Calculations on Li on Cd's site in Cd2ZnSe3 [Imm2] with r²SCAN+rVV10 with HSE06 band edges (remark: further charges may be stable) yield a transition level above valence band (0/-1) of 0.10 eV and a transition level below conduction band (0/-1) of 1.61 eV.
With r²SCAN+rVV10 with HSE06 band edges, we obtain for the point defect S_Cl in ScOCl (scandium oxychloride) [No. 59] a transition level above valence band (+1/0) of 1.81 eV, a transition level below conduction band (+1/0) of 4.19 eV, a transition level above valence band (0/-1) of 2.71 eV and a transition level below conduction band (0/-1) of 3.29 eV.
Calculations on a Cl_Te-Cl_Te pair in ZnTe (zinc telluride) [No. 216] with HSE06 (remark: the host may rearrange around Cl_Te–Cl_Te(0)) yield a transition level above valence band (+2/0) of 1.27 eV and a transition level below conduction band (+2/0) of 0.97 eV.
Calculations on the point defect V_Ti in HfTiO4 (hafnium titanate) [No. 2] with r²SCAN with HSE06 band edges yield a transition level above valence band (-1/-2) of 1.89 eV, a transition level below conduction band (-1/-2) of 3.02 eV, a transition level above valence band (-2/-4) of 2.15 eV and a transition level below conduction band (-2/-4) of 2.77 eV.
With HSE06, we obtain for Cr on Al's site in Al8SbAs7 [F-43m] (site 16e at 0.13 0.13 0.13) a transition level above valence band (+1/0) of 0.20 eV, a transition level below conduction band (+1/0) of 1.49 eV, a transition level above valence band (0/-1) of 1.02 eV and a transition level below conduction band (0/-1) of 0.67 eV.
Calculations on Pm on Sr's site in Sr2MgAs2 [Cmc21] (site 4a at 0 0.04 0) with HSE06 (remark: 4f levels left out) yield a transition level above valence band (+1/0) of 1.82 eV and a transition level below conduction band (+1/0) of 0.03 eV.
With DD-RSH-CAM, we obtain for the point defect C_As in Be2SnGeAs4 [No. 82] a transition level above valence band (0/-1) of 0.03 eV and a transition level below conduction band (0/-1) of 1.27 eV.
Calculations on the point defect Ag_In in Ag2InGaS4 [No. 82] with HSE06 yield a transition level above valence band (0/-1) of 0.53 eV, a transition level below conduction band (0/-1) of 1.30 eV, a transition level above valence band (-1/-2) of 1.08 eV and a transition level below conduction band (-1/-2) of 0.75 eV.
With r²SCAN with HSE06 band edges, we obtain for the point defect S_Al in BaAl4S7 [No. 31] (site 4b at 0.25 0.18 0.42) (remark: further charges may be stable) a transition level above valence band (0/-1) of 1.45 eV, a transition level below conduction band (0/-1) of 2.70 eV, a transition level above valence band (-1/-3) of 2.49 eV and a transition level below conduction band (-1/-3) of 1.67 eV.
Calculations on Al vacancy in Al4SiO8 [C2/m] (site 4i at 0.46 0 0.28) with HSE06 yield a transition level above valence band (-2/-3) of 2.62 eV and a transition level below conduction band (-2/-3) of 4.01 eV.
Calculations on the point defect V_K in K2Au2SnS4 [No. 2] (site 2i at 0.03 0.26 0.08) with DD-RSH-CAM (remark: further charges may be stable) yield a transition level above valence band (0/-1) of 0.73 eV and a transition level below conduction band (0/-1) of 2.74 eV.
With r²SCAN with HSE06 band edges, we obtain for the point defect As_Ge in GeNb2O6 [No. 9] (remark: further charges may be stable) a transition level above valence band (+1/0) of 2.33 eV.
Calculations on the point defect Ge_As in SrGa2As2 [No. 10] (site 2m at 0.45 0 0.25) with r²SCAN with HSE06 band edges yield a transition level above valence band (0/-1) of 0.01 eV and a transition level below conduction band (0/-1) of 0.81 eV.
With r²SCAN with HSE06 band edges, we obtain for the point defect H_i in zinc-blende gallium phosphide a transition level above valence band (+1/-1) of 1.28 eV and a transition level below conduction band (+1/-1) of 0.98 eV.
Calculations on the point defect V_S in zinc-blende beryllium sulfide [No. 216] with HSE06 yield a transition level above valence band (+2/+1) of 2.16 eV, a transition level below conduction band (+2/+1) of 1.93 eV, a transition level above valence band (+1/0) of 2.30 eV and a transition level below conduction band (+1/0) of 1.80 eV.
Calculations on the point defect C_O in ZnO (zinc oxide) [No. 186] (site 2b at 1/3 2/3 0.96) with r²SCAN with HSE06 band edges yield a transition level above valence band (+1/0) of 1.32 eV, a transition level below conduction band (+1/0) of 1.12 eV, a transition level above valence band (0/-1) of 2.21 eV and a transition level below conduction band (0/-1) of 0.23 eV.
With r²SCAN with HSE06 band edges, we obtain for the point defect V_Se in CaMgSe2 [No. 166] (remark: further charges may be stable) a transition level above valence band (+2/+1) of 1.69 eV, a transition level below conduction band (+2/+1) of 1.67 eV, a transition level above valence band (+1/0) of 2.38 eV and a transition level below conduction band (+1/0) of 0.98 eV.
With r²SCAN with HSE06 band edges, we obtain for the point defect As_Se in Na2PtSe2 [No. 36] (site 4a at 0 0.22 0.5) (remark: further charges may be stable) a transition level above valence band (0/-1) of 1.06 eV and a transition level below conduction band (0/-1) of 0.77 eV.
Calculations on the point defect O_i in Zr3O3N2 [No. 63] with HSE06 yield a transition level above valence band (0/-2) of 1.88 eV and a transition level below conduction band (0/-2) of 2.20 eV.
With DD-RSH-CAM, we obtain for the point defect P_Si in Na5Pr4Si4O16F [No. 82] (remark: 4f levels left out) a transition level above valence band (+1/-1) of 7.02 eV and a transition level below conduction band (+1/-1) of 1.32 eV.
Calculations on the point defect Al_Ru in Ru3Al2Si3 [No. 2] (site 2i at 0.37 0.03 0.23) with r²SCAN with HSE06 band edges (remark: further charges may be stable) yield a transition level above valence band (+1/0) of 0.45 eV and a transition level below conduction band (+1/0) of 0.15 eV.
Calculations on the point defect S_F in LaSeF (lanthanum fluoride selenide) [No. 194] with HSE06 yield a transition level above valence band (+3/+2) of 0.16 eV, a transition level below conduction band (+3/+2) of 2.46 eV, a transition level above valence band (+2/+1) of 0.27 eV, a transition level below conduction band (+2/+1) of 2.36 eV, a transition level above valence band (+1/-1) of 1.43 eV and a transition level below conduction band (+1/-1) of 1.19 eV.
With HSE06, we obtain for the point defect F_Se in HgCd2Te2Se [No. 36] a transition level above valence band (+1/0) of 1.01 eV and a transition level below conduction band (+1/0) of 0.00 eV.
With HSE06, we obtain for a Ta_Hf-Y_Hf pair in ferroelectric orthorhombic hafnium oxide (remark: some electrons of Ta_Hf–Y_Hf(-3) may be the host's own) a transition level above valence band (-1/-3) of 5.36 eV and a transition level below conduction band (-1/-3) of 0.73 eV.